First-principles data

compound, space group, method, result, measured
CuTeI, P2_1/c, r2SCAN+rVV10, mass density 5.87 g/cm3; E_compound − E_competing phases 16 meV atom⁻¹; atomisation energy per atom 2.84 eV/atom, -
magnesium technetium hydride MgTcH8, P-1, r2SCAN, mass density 2.75 g/cm3; E_compound − E_competing phases 53 meV atom⁻¹; atomisation energy per atom 2.76 eV/atom, -
cesium gold oxide CsAuO2, Cmcm, r2SCAN, mass density 6.09 g/cm3; atomisation energy per atom 3.34 eV/atom, -
scandium nickel phosphide ScNiP, Pnma, r2SCAN, mass density 5.39 g/cm3; E_compound − E_competing phases -69 meV atom⁻¹; atomisation energy per atom 5.30 eV/atom; N(EF) 0.05 per eV per atom, -
LuRh3H, Pm-3m, r2SCAN, mass density 12.44 g/cm3; atomisation energy per atom 5.17 eV/atom; N(EF) 0.65 per eV per atom, -
HgC2N3, P-1, optB86b-vdW, mass density 4.69 g/cm3; E_compound − E_competing phases 446 meV atom⁻¹, -
rubidium oxide Rb4O15, P1, r2SCAN, mass density 2.92 g/cm3; E_compound − E_competing phases 126 meV atom⁻¹; atomisation energy per atom 2.88 eV/atom, -
CsSb(PO4)2, P-3, PBE, mass density 3.72 g/cm3; E_compound − E_competing phases -37 meV atom⁻¹; atomisation energy per atom 4.92 eV/atom, -
Ni3TeO6, R-3, r2SCAN, mass density 6.43 g/cm3; E_compound − E_competing phases -33 meV atom⁻¹; atomisation energy per atom 4.50 eV/atom, -
Li18Ge4O17, I-4, r2SCAN, mass density 3.08 g/cm3; E_compound − E_competing phases 54 meV atom⁻¹; atomisation energy per atom 4.45 eV/atom, -
lithium titanium oxide Li2TiO3, C2/m, r2SCAN, mass density 3.46 g/cm3; E_compound − E_competing phases -56 meV atom⁻¹; atomisation energy per atom 5.60 eV/atom, "Li2TiO3 (β, C2/c): density = 3.412 g/cm³ (ceramic, biphasic sample, nominal 50 mol% Li2TiO3 in Li4SiO4, XRD Rietveld refinement)"
tantalum vanadium cobalt boride TaVCoB5, Cmcm, r2SCAN, mass density 8.62 g/cm3; E_compound − E_competing phases 55 meV atom⁻¹; atomisation energy per atom 6.64 eV/atom; N(EF) 0.34 per eV per atom, -
Cs2AgGeBr4Cl2, I4/mmm, r2SCAN, mass density 4.51 g/cm3; E_compound − E_competing phases 18 meV atom⁻¹; atomisation energy per atom 2.89 eV/atom; N(EF) 0.13 per eV per atom, -
KSc2F7, Cmmm, r2SCAN, mass density 3.12 g/cm3; E_compound − E_competing phases -23 meV atom⁻¹; atomisation energy per atom 5.57 eV/atom, -
terbium beryllium hydride TbBe2H2, P-3m1, PBE, mass density 5.68 g/cm3; E_compound − E_competing phases 220 meV atom⁻¹; N(EF) 0.32 per eV per atom, -
barium chromium ruthenium oxide Ba2CrRuO6, Fm-3m, r2SCAN+U, mass density 6.90 g/cm3, -
bismuth fluoride BiF3, P6_3cm, rev-vdW-DF2, mass density 8.36 g/cm3; E_compound − E_competing phases 7 meV atom⁻¹, "BiF3 (cubic, Fm-3m): density = 8.3 g/cm³ (298 K)"
niobium beryllium carbide NbBeC, P-6m2, r2SCAN, mass density 6.72 g/cm3; atomisation energy per atom 6.20 eV/atom; N(EF) 0.372 per eV per atom, -
thallium aluminum chromium oxide TlAl5Cr2O12, R-3, r2SCAN+rVV10, mass density 5.12 g/cm3; E_compound − E_competing phases 59 meV atom⁻¹; atomisation energy per atom 5.94 eV/atom, -
vanadium rhenium nickel silicide VReNi3Si, R3m, r2SCAN, mass density 10.62 g/cm3; E_compound − E_competing phases 79 meV atom⁻¹; atomisation energy per atom 5.50 eV/atom; N(EF) 0.69 per eV per atom, -
Ca2SbSeI5, C2/m, r2SCAN+rVV10, mass density 4.42 g/cm3; E_compound − E_competing phases 21 meV atom⁻¹; atomisation energy per atom 3.24 eV/atom, -
Cs2PoBr6, Fm-3m, r2SCAN+rVV10, mass density 4.82 g/cm3; E_compound − E_competing phases -129 meV atom⁻¹; atomisation energy per atom 2.76 eV/atom, density = 4.75 g/cm³ (face-centered cubic)
lithium bismuth oxide LiBiO2, Ibam, PBE, mass density 6.89 g/cm3; E_compound − E_competing phases 6 meV atom⁻¹; atomisation energy per atom 4.08 eV/atom, -
lanthanum nickel phosphide LaNi2P2, I4/mmm, PBE, mass density 6.79 g/cm3; E_compound − E_competing phases 15 meV atom⁻¹; atomisation energy per atom 5.15 eV/atom; N(EF) 0.40 per eV per atom, -
cesium potassium tin iodide CsKSnI, I-42m, r2SCAN+rVV10, mass density 3.25 g/cm3; atomisation energy per atom 2.66 eV/atom, -
Ti3Pt, Pm-3m, r2SCAN, mass density 8.72 g/cm3; E_compound − E_competing phases 169 meV atom⁻¹; atomisation energy per atom 5.46 eV/atom; N(EF) 1.46 per eV per atom, -
SrSiF6, Fm-3m, r2SCAN, mass density 2.77 g/cm3; E_compound − E_competing phases 42 meV atom⁻¹; atomisation energy per atom 5.23 eV/atom, -
NbNTe, P4/nmm, r2SCAN+rVV10, mass density 6.87 g/cm3; E_compound − E_competing phases 189 meV atom⁻¹; atomisation energy per atom 5.44 eV/atom; N(EF) 0.50 per eV per atom, -
SrCd(SeCN)4, P-1, r2SCAN, mass density 3.27 g/cm3; E_compound − E_competing phases 368 meV atom⁻¹; atomisation energy per atom 4.56 eV/atom, -
rock-salt LaS, Fm-3m, r2SCAN+rVV10, mass density 5.63 g/cm3; E_compound − E_competing phases -146 meV atom⁻¹; atomisation energy per atom 6.12 eV/atom; N(EF) 0.57 per eV per atom, "density = 5.61 g/cm³ (cubic, 298 K), cohesive energy = 281.16 kcal/mol"
Mo2Ni3P, P63/mmc, r2SCAN, mass density 9.34 g/cm3; atomisation energy per atom 5.09 eV/atom; N(EF) 0.49 per eV per atom, "density = 9.15 g/cm³ (MgZn2 type, X-ray density, X-ray diffraction)"
MgZnSbN3, Cmc2_1, r2SCAN+rVV10, mass density 5.37 g/cm3; E_compound − E_competing phases 40 meV atom⁻¹; atomisation energy per atom 3.73 eV/atom, -